Compound  Space group  System  Functional  Formation energy per atom [eV atom⁻¹]
W2CoLi2O8  P-1, #2  -  DFT-PBE  -1.99
SnPd2  I4/mmm, #139  no spin  DFT (r2SCAN)  -0.42
CrScC2  P6_3/mmc, #194  -  DFT (r2SCAN)  -0.39
RuWSi  F-43m, #216  -  MACE-MPA-0 (machine-learned potential)  -0.12
NiCr2GeO6  R3  -  DFT (r2SCAN)  -1.99
ordered Ba0.5Sr0.5Te  P6_3/mmc, #194  -  DFT-PBE  -1.75
RbBaScSi2O7  P21/m  -  DFT (r2SCAN)  -3.21
SnCs2GeBr6  P4/m, #83  -  MACE-MPA-0 (machine-learned potential)  -1.33
AcBiO2Se  Cm  -  DFT (r2SCAN)  -2.20
EuCa4O5  I4/mmm, #139  -  DFT (r2SCAN)  -3.15
Mo2S  P4/nmm, #129  -  r2SCAN+rVV10  -0.25
Pb3MgNb2O9 (lead magnesium niobate)  C2/m, #12  -  DFT (r2SCAN)  -2.28
Ni2LiSi  Fm-3m, #225  -  DFT (r2SCAN)  -0.50
AgAl3  P4/mmm, #123  -  DFT (LDA)  -0.04
Ca2Rb2Cs3Cl9  Cmc2_1, #36  no spin  r2SCAN+rVV10  -2.51
Zr5Ni4Al  P4/m  -  DFT (r2SCAN)  -0.47